Formula  Space group  Functional  First-neighbor distance r(Ge–S) [Å]  First-neighbor distance r(La–S) [Å]
La2GeS5  P21/c  r²SCAN+rVV10  2.18  2.81